Simulation summary

LaMnFeSi2 (space group I-4m2); HSE06; volume of the conventional unit cell (10 atoms): 186.4 Å³; volume per atom: 18.64 Å³
Ti₅In₂Ga (space group No. 139); r2SCAN; unit cell volume: 284.8 Å³; number of atoms in the cell: 16
HgZn₃Se₄ (space group No. 8); PET-MAD-S 1.6 (machine-learned potential); conventional cell volume: 390.6 Å³; number of atoms in the cell: 16
HfSnO₄ (space group No. 65); optB88-vdW; cell volume V (Z = 2): 151.4 Å³
Ba4Ta2O9 (space group P-62m); HSE06; volume of the unit cell (45 atoms): 779.4 Å³
Fe₃Pt (space group No. 127); r2SCAN; cell volume V (Z = 2): 105.0 Å³; volume per atom: 13.12 Å³
Ti4HfSiN2 (space group P-6m2); PBEsol; unit cell volume: 105.7 Å³; number of formula units Z: 1
Sr₂Y₂Sc₆In₄O₃ (space group No. 139); r2SCAN; cell volume (Z = 2): 741.9 Å³
MgSb2O6 (space group P42/mnm); r2SCAN; unit cell volume: 201.4 Å³; number of atoms in the cell: 18
MoSnS₃Se (space group No. 156); rVV10; cell volume (Z = 1): 131.4 Å³
Pt₅Cu (space group No. 123); PET-OMat-S (machine-learned potential); cell volume (Z = 1): 89.98 Å³
CaHo3Ni4B16 (space group I4mm); PBEsol; unit cell volume (48 atoms): 470.4 Å³